With hybrid DFT (HSE06), we obtain for orthorhombic RbGaO2 (Pbca, orthorhombic) a total magnetic moment of 0.00 μB per formula unit.
With r2SCAN+rVV10, we obtain for orthorhombic Th5GeSe4 (Immm, orthorhombic) a total magnetic moment of 0.00 μB per formula unit.
Calculations on ScNbMn2 (P4/mmm) with r2SCAN+SOC (remark: another spin order may be lower) yield a total magnetic moment of 4.73 μB per formula unit.
With DFT (r2SCAN), we obtain for Zr2RuAl3 (P63/mmc) a total magnetic moment of 0.51 μB per formula unit.
With DFT-PBE, we obtain for monoclinic SrP2O3N2 (Cm, monoclinic) a total magnetic moment of 0.00 μB per formula unit.
Calculations on tetragonal Y2AsTe3 (P-4m2, tetragonal) with r2SCAN+rVV10 yield a total magnetic moment of 0.00 μB per formula unit.
With DFT-PBE, we obtain for hexagonal Fe2Re (P63/mmc, hexagonal) (remark: another spin order may be lower) a total magnetic moment of 2.07 μB per formula unit.
Calculations on Ga8O5(BO4)(BO3)3 (Cm) with hybrid DFT (HSE06) yield a total magnetic moment of 0.00 μB per formula unit.